Simulation summary

Mn₂VSe₃ [P2₁/m, no. 11] was studied in r2SCAN+rVV10, where its total spin moment equals 0.00 μB per formula unit.